{"compound": "NiMg6", "space_group": "P-1", "method": "r²SCAN", "ωp [eV]": 5.04, "RMS Fermi velocity [×10⁵ m/s]": 7.98, "ρλ [×10⁻¹⁶ Ω m²]": 16.3, "lowest Drude plasma frequency [eV]": 4.53, "highest plasma frequency ωp in any direction [eV]": 5.49, "ρ × λ (best axis) [×10⁻¹⁶ Ω m²]": 14.4}
{"compound": "PtTi2ScN", "space_group": "I4/mcm", "method": "r²SCAN", "ωp [eV]": 2.39, "RMS Fermi velocity [×10⁵ m/s]": 3.37, "ρλ [×10⁻¹⁶ Ω m²]": 30.3, "lowest Drude plasma frequency [eV]": 2.08, "highest plasma frequency ωp in any direction [eV]": 2.91, "ρ × λ (best axis) [×10⁻¹⁶ Ω m²]": 21.9}
{"compound": "Pd9MoV2", "space_group": "P4/mmm", "method": "r²SCAN", "ωp [eV]": 3.16, "RMS Fermi velocity [×10⁵ m/s]": 3.02, "ρλ [×10⁻¹⁶ Ω m²]": 16.1, "lowest Drude plasma frequency [eV]": 3.13, "highest plasma frequency ωp in any direction [eV]": 3.18, "ρ × λ (best axis) [×10⁻¹⁶ Ω m²]": 15.8}
{"compound": "PbTl3Li4", "space_group": "I4/mmm", "method": "r²SCAN", "ωp [eV]": 7.23, "RMS Fermi velocity [×10⁵ m/s]": 10.9, "ρλ [×10⁻¹⁶ Ω m²]": 11.0, "lowest Drude plasma frequency [eV]": 6.66, "highest plasma frequency ωp in any direction [eV]": 8.25, "ρ × λ (best axis) [×10⁻¹⁶ Ω m²]": 9.25}
{"compound": "Ni10GeB3", "space_group": "Fm-3m", "method": "r²SCAN", "ωp [eV]": 2.61, "RMS Fermi velocity [×10⁵ m/s]": 2.78, "ρλ [×10⁻¹⁶ Ω m²]": 22.0}
{"compound": "Al3Ni3ZrSc2", "space_group": "Amm2", "method": "r²SCAN", "ωp [eV]": 3.72, "RMS Fermi velocity [×10⁵ m/s]": 3.67, "ρλ [×10⁻¹⁶ Ω m²]": 14.7, "lowest Drude plasma frequency [eV]": 2.74, "highest plasma frequency ωp in any direction [eV]": 5.14, "ρ × λ (best axis) [×10⁻¹⁶ Ω m²]": 8.22}
{"compound": "Au3SiBi", "space_group": "Pmn2_1", "method": "r²SCAN", "ωp [eV]": 3.93, "RMS Fermi velocity [×10⁵ m/s]": 7.89, "ρλ [×10⁻¹⁶ Ω m²]": 26.8, "lowest Drude plasma frequency [eV]": 3.49, "highest plasma frequency ωp in any direction [eV]": 4.69, "ρ × λ (best axis) [×10⁻¹⁶ Ω m²]": 19.7}
{"compound": "Al6Ag2Pd", "space_group": "Immm", "method": "r²SCAN", "ωp [eV]": 7.77, "RMS Fermi velocity [×10⁵ m/s]": 11.5, "ρλ [×10⁻¹⁶ Ω m²]": 9.74, "lowest Drude plasma frequency [eV]": 7.57, "highest plasma frequency ωp in any direction [eV]": 7.99, "ρ × λ (best axis) [×10⁻¹⁶ Ω m²]": 9.18}
{"compound": "In4Zn3", "space_group": "P6/mmm", "method": "r²SCAN", "ωp [eV]": 8.14, "RMS Fermi velocity [×10⁵ m/s]": 12.9, "ρλ [×10⁻¹⁶ Ω m²]": 10.2, "lowest Drude plasma frequency [eV]": 8.02, "highest plasma frequency ωp in any direction [eV]": 8.38, "ρ × λ (best axis) [×10⁻¹⁶ Ω m²]": 10.0}
{"compound": "In3PdY4", "space_group": "P4/mmm", "method": "r²SCAN", "ωp [eV]": 3.73, "RMS Fermi velocity [×10⁵ m/s]": 5.24, "ρλ [×10⁻¹⁶ Ω m²]": 19.8, "lowest Drude plasma frequency [eV]": 2.90, "highest plasma frequency ωp in any direction [eV]": 4.08, "ρ × λ (best axis) [×10⁻¹⁶ Ω m²]": 17.0}
{"compound": "Sc3Hf2", "space_group": "C2/c", "method": "r²SCAN", "ωp [eV]": 2.38, "RMS Fermi velocity [×10⁵ m/s]": 1.93, "ρλ [×10⁻¹⁶ Ω m²]": 18.6, "lowest Drude plasma frequency [eV]": 2.10, "highest plasma frequency ωp in any direction [eV]": 2.62, "ρ × λ (best axis) [×10⁻¹⁶ Ω m²]": 15.9}
{"compound": "Ga4Ir2La3", "space_group": "C2/m", "method": "r²SCAN", "ωp [eV]": 2.55, "RMS Fermi velocity [×10⁵ m/s]": 2.83, "ρλ [×10⁻¹⁶ Ω m²]": 23.3, "lowest Drude plasma frequency [eV]": 2.24, "highest plasma frequency ωp in any direction [eV]": 2.85, "ρ × λ (best axis) [×10⁻¹⁶ Ω m²]": 20.0}
{"compound": "La4BaTe5", "space_group": "C2/m", "method": "r2SCAN+rVV10", "ωp [eV]": 3.41, "RMS Fermi velocity [×10⁵ m/s]": 5.17, "ρλ [×10⁻¹⁶ Ω m²]": 22.7, "lowest Drude plasma frequency [eV]": 2.81, "highest plasma frequency ωp in any direction [eV]": 3.93, "ρ × λ (best axis) [×10⁻¹⁶ Ω m²]": 18.3}
{"compound": "IrFe", "space_group": "C2/m", "method": "r²SCAN", "ωp [eV]": 3.69, "RMS Fermi velocity [×10⁵ m/s]": 3.02, "ρλ [×10⁻¹⁶ Ω m²]": 11.8, "lowest Drude plasma frequency [eV]": 2.38, "highest plasma frequency ωp in any direction [eV]": 5.21, "ρ × λ (best axis) [×10⁻¹⁶ Ω m²]": 6.07}
{"compound": "NiMg2", "space_group": "I4/mmm", "method": "r²SCAN", "ωp [eV]": 6.03, "RMS Fermi velocity [×10⁵ m/s]": 7.72, "ρλ [×10⁻¹⁶ Ω m²]": 12.3, "lowest Drude plasma frequency [eV]": 5.89, "highest plasma frequency ωp in any direction [eV]": 6.30, "ρ × λ (best axis) [×10⁻¹⁶ Ω m²]": 11.9}
{"compound": "MnAgTlBr5", "space_group": "C2/c", "method": "r2SCAN+U+rVV10", "ωp [eV]": 1.03, "RMS Fermi velocity [×10⁵ m/s]": 2.18, "ρλ [×10⁻¹⁶ Ω m²]": 113, "lowest Drude plasma frequency [eV]": 0.95, "highest plasma frequency ωp in any direction [eV]": 1.15, "ρ × λ (best axis) [×10⁻¹⁶ Ω m²]": 104}
{"compound": "Au5RhLa8", "space_group": "I-4", "method": "r²SCAN", "ωp [eV]": 1.66, "RMS Fermi velocity [×10⁵ m/s]": 1.57, "ρλ [×10⁻¹⁶ Ω m²]": 30.3, "lowest Drude plasma frequency [eV]": 1.56, "highest plasma frequency ωp in any direction [eV]": 1.71, "ρ × λ (best axis) [×10⁻¹⁶ Ω m²]": 29.2}